Mg-Pt-Au compound MgPtAu4 [C2/c, #15]; r2SCAN; average net Bader charge per Mg atom 1.65 e; average net Bader charge per Pt atom -0.41 e; average net Bader charge per Au atom -0.31 e